First-principles data

## Mn7P4 (space group P-6m2)
r2SCAN meta-GGA results
ΔE_hull: 25 meV atom⁻¹
cohesive energy per atom: 3.82 eV per atom
N(EF): 0.51 per eV per atom
bare electronic specific heat coefficient γ: 13.2 mJ/(mol K²)
theoretical density: 6.11 g/cc

## Ir2Ti2Mg (space group P4/mbm)
r2SCAN meta-GGA results
ΔE_hull: 32 meV atom⁻¹
cohesive energy per atom: 5.81 eV per atom
N(EF): 0.61 per eV per atom
bare electronic specific heat coefficient γ: 7.15 mJ/(mol K²)
theoretical density: 10.25 g/cc
spin-orbit-corrected formation energy per atom: -0.737 eV per atom

## MgSb2 (space group Immm)
r2SCAN+rVV10 results
ΔE_hull: 140 meV atom⁻¹
cohesive energy per atom: 2.60 eV per atom
N(EF): 0.37 per eV per atom
bare electronic specific heat coefficient γ: 2.61 mJ/(mol K²)
theoretical density: 5.73 g/cc
spin-orbit-corrected formation energy per atom: -0.134 eV per atom

## Ga5RuSc6 (space group Cmmm)
r2SCAN meta-GGA results
ΔE_hull: 14 meV atom⁻¹
cohesive energy per atom: 4.40 eV per atom
N(EF): 0.35 per eV per atom
bare electronic specific heat coefficient γ: 10.0 mJ/(mol K²)
theoretical density: 5.49 g/cc

## WY3B7 (space group Cmcm)
r2SCAN meta-GGA results
ΔE_hull: 0.0 meV atom⁻¹
cohesive energy per atom: 6.42 eV per atom
N(EF): 0.12 per eV per atom
bare electronic specific heat coefficient γ: 3.2 mJ/(mol K²)
theoretical density: 6.64 g/cc
spin-orbit-corrected formation energy per atom: -0.631 eV per atom

## PtNb5 (space group Cmmm)
r2SCAN meta-GGA results
ΔE_hull: 62 meV atom⁻¹
cohesive energy per atom: 6.58 eV per atom
N(EF): 0.74 per eV per atom
bare electronic specific heat coefficient γ: 10.44 mJ/(mol K²)
theoretical density: 10.49 g/cc
spin-orbit-corrected formation energy per atom: -0.272 eV per atom

## HoCo2Si2 (space group I4/mmm)
r2SCAN meta-GGA results
ΔE_hull: 0.0 meV atom⁻¹
N(EF): 0.42 per eV per atom
bare electronic specific heat coefficient γ: 4.90 mJ/(mol K²)
theoretical density: 7.90 g/cc

## In2Ag9Ca (space group R-3m)
r2SCAN meta-GGA results
ΔE_hull: 78 meV atom⁻¹
cohesive energy per atom: 2.80 eV per atom
N(EF): 0.29 per eV per atom
bare electronic specific heat coefficient γ: 8.2 mJ/(mol K²)
theoretical density: 8.48 g/cc

## GaPd2BaSb (space group P4/nmm)
r2SCAN meta-GGA results
ΔE_hull: 90 meV atom⁻¹
cohesive energy per atom: 3.92 eV per atom
N(EF): 0.56 per eV per atom
bare electronic specific heat coefficient γ: 6.60 mJ/(mol K²)
theoretical density: 7.84 g/cc
spin-orbit-corrected formation energy per atom: -0.790 eV per atom

## Ce4AsTe3 (space group I4/mmm)
r2SCAN+rVV10 results
ΔE_hull: 28 meV atom⁻¹
cohesive energy per atom: 5.19 eV per atom
N(EF): 0.80 per eV per atom
bare electronic specific heat coefficient γ: 15.04 mJ/(mol K²)
theoretical density: 6.66 g/cc
spin-orbit-corrected formation energy per atom: -1.685 eV per atom

## PdRh2NiSc4 (space group R-3m)
r2SCAN meta-GGA results
ΔE_hull: 19 meV atom⁻¹
cohesive energy per atom: 5.33 eV per atom
N(EF): 0.56 per eV per atom
bare electronic specific heat coefficient γ: 10.56 mJ/(mol K²)
theoretical density: 6.85 g/cc

## Ga2Ta5Si (space group I4/mcm)
r2SCAN meta-GGA results
ΔE_hull: 33 meV atom⁻¹
cohesive energy per atom: 6.70 eV per atom
N(EF): 0.40 per eV per atom
bare electronic specific heat coefficient γ: 7.60 mJ/(mol K²)
theoretical density: 13.62 g/cc
spin-orbit-corrected formation energy per atom: -0.449 eV per atom

## Sr2ZnIn (space group P4/mmm)
r2SCAN meta-GGA results
ΔE_hull: 38 meV atom⁻¹
cohesive energy per atom: 2.22 eV per atom
N(EF): 0.40 per eV per atom
bare electronic specific heat coefficient γ: 3.80 mJ/(mol K²)
theoretical density: 4.66 g/cc

## CaNb2F11 (space group Ibam)
r2SCAN meta-GGA results
ΔE_hull: 15 meV atom⁻¹
cohesive energy per atom: 5.28 eV per atom
N(EF): 0.08 per eV per atom
bare electronic specific heat coefficient γ: 2.8 mJ/(mol K²)
theoretical density: 3.63 g/cc

## Zn5Au3 (space group Cmmm)
r2SCAN meta-GGA results
ΔE_hull: 35 meV atom⁻¹
cohesive energy per atom: 2.37 eV per atom
N(EF): 0.23 per eV per atom
bare electronic specific heat coefficient γ: 4.40 mJ/(mol K²)
theoretical density: 12.43 g/cc
spin-orbit-corrected formation energy per atom: -0.180 eV per atom

## Ga2AuBa (space group R-3m)
r2SCAN meta-GGA results
ΔE_hull: 98 meV atom⁻¹
cohesive energy per atom: 3.33 eV per atom
N(EF): 0.68 per eV per atom
bare electronic specific heat coefficient γ: 6.44 mJ/(mol K²)
theoretical density: 7.70 g/cc
spin-orbit-corrected formation energy per atom: -0.565 eV per atom

## YCe3S4 (space group Pm-3m)
r2SCAN meta-GGA results
ΔE_hull: 22 meV atom⁻¹
cohesive energy per atom: 5.79 eV per atom
N(EF): 0.83 per eV per atom
bare electronic specific heat coefficient γ: 15.76 mJ/(mol K²)
theoretical density: 5.61 g/cc

## Pt2CoFe (space group I4/mmm)
r2SCAN meta-GGA results
ΔE_hull: 0.0 meV atom⁻¹
cohesive energy per atom: 5.48 eV per atom
N(EF): 0.43 per eV per atom
bare electronic specific heat coefficient γ: 4.08 mJ/(mol K²)
theoretical density: 15.35 g/cc
spin-orbit-corrected formation energy per atom: -0.280 eV per atom

## Ag2La13 (space group P-1)
r2SCAN meta-GGA results
ΔE_hull: 13 meV atom⁻¹
cohesive energy per atom: 3.85 eV per atom
N(EF): 1.20 per eV per atom
bare electronic specific heat coefficient γ: 42.6 mJ/(mol K²)
theoretical density: 6.36 g/cc

## PaYS3 (space group Pnma)
r2SCAN meta-GGA results
ΔE_hull: 21 meV atom⁻¹
cohesive energy per atom: 6.01 eV per atom
N(EF): 0.33 per eV per atom
bare electronic specific heat coefficient γ: 3.85 mJ/(mol K²)
theoretical density: 6.36 g/cc
spin-orbit-corrected formation energy per atom: -2.131 eV per atom

## CoThBN (space group P4/nmm)
r2SCAN meta-GGA results
ΔE_hull: 0.0 meV atom⁻¹
cohesive energy per atom: 6.48 eV per atom
N(EF): 0.36 per eV per atom
bare electronic specific heat coefficient γ: 3.36 mJ/(mol K²)
theoretical density: 10.6 g/cc
spin-orbit-corrected formation energy per atom: -1.070 eV per atom

## Ti5Pd6Cu (space group Immm)
r2SCAN meta-GGA results
ΔE_hull: 45 meV atom⁻¹
cohesive energy per atom: 4.84 eV per atom
N(EF): 0.74 per eV per atom
bare electronic specific heat coefficient γ: 20.9 mJ/(mol K²)
theoretical density: 8.68 g/cc

## Al8Rh2Ru (space group Immm)
r2SCAN meta-GGA results
ΔE_hull: 70 meV atom⁻¹
cohesive energy per atom: 4.83 eV per atom
N(EF): 0.27 per eV per atom
bare electronic specific heat coefficient γ: 6.9 mJ/(mol K²)
theoretical density: 5.36 g/cc

## Zn9Pd2Sr (space group I41/amd)
r2SCAN meta-GGA results
ΔE_hull: 6 meV atom⁻¹
cohesive energy per atom: 2.30 eV per atom
N(EF): 0.49 per eV per atom
bare electronic specific heat coefficient γ: 13.8 mJ/(mol K²)
theoretical density: 7.58 g/cc

## Mn2Cr3N (space group P41)
r2SCAN meta-GGA results
ΔE_hull: 141 meV atom⁻¹
cohesive energy per atom: 3.76 eV per atom
N(EF): 0.34 per eV per atom
bare electronic specific heat coefficient γ: 4.80 mJ/(mol K²)
theoretical density: 6.44 g/cc

## HfPdAu (space group C2/m)
r2SCAN meta-GGA results
ΔE_hull: 12 meV atom⁻¹
cohesive energy per atom: 5.42 eV per atom
N(EF): 0.31 per eV per atom
bare electronic specific heat coefficient γ: 2.19 mJ/(mol K²)
theoretical density: 15.19 g/cc
spin-orbit-corrected formation energy per atom: -0.815 eV per atom

## Ni3VSe2S2 (space group Cmm2)
r2SCAN meta-GGA results
ΔE_hull: 21 meV atom⁻¹
cohesive energy per atom: 4.32 eV per atom
N(EF): 0.34 per eV per atom
bare electronic specific heat coefficient γ: 6.48 mJ/(mol K²)
theoretical density: 4.91 g/cc

## Bi3Co (space group P21/c)
r2SCAN+rVV10 results
ΔE_hull: 133 meV atom⁻¹
cohesive energy per atom: 3.03 eV per atom
N(EF): 0.45 per eV per atom
bare electronic specific heat coefficient γ: 4.24 mJ/(mol K²)
theoretical density: 10.84 g/cc
spin-orbit-corrected formation energy per atom: 0.177 eV per atom

## Pd9V2Ti (space group P4/mmm)
r2SCAN meta-GGA results
ΔE_hull: 2 meV atom⁻¹
cohesive energy per atom: 4.65 eV per atom
N(EF): 0.55 per eV per atom
bare electronic specific heat coefficient γ: 15.6 mJ/(mol K²)
theoretical density: 10.45 g/cc

## Pd6TaMg (space group P4/mmm)
r2SCAN meta-GGA results
ΔE_hull: 8 meV atom⁻¹
cohesive energy per atom: 4.83 eV per atom
N(EF): 0.36 per eV per atom
bare electronic specific heat coefficient γ: 6.80 mJ/(mol K²)
theoretical density: 11.53 g/cc
spin-orbit-corrected formation energy per atom: -0.547 eV per atom

## ScGaSi (space group Cmcm)
r2SCAN meta-GGA results
ΔE_hull: 91 meV atom⁻¹
cohesive energy per atom: 4.37 eV per atom
N(EF): 0.49 per eV per atom
bare electronic specific heat coefficient γ: 3.48 mJ/(mol K²)
theoretical density: 4.52 g/cc

## Ta2Ga3Al3 (space group P-4m2)
r2SCAN meta-GGA results
ΔE_hull: 0.0 meV atom⁻¹
cohesive energy per atom: 4.72 eV per atom
N(EF): 0.13 per eV per atom
bare electronic specific heat coefficient γ: 2.48 mJ/(mol K²)
theoretical density: 8.69 g/cc
spin-orbit-corrected formation energy per atom: -0.317 eV per atom